At the r²SCAN level, Ag5Sn in #189 ((0001)-plane biaxial strain: +1%) shows a lattice strain Δd/d_0 of the (0001) planes of -0.813 %.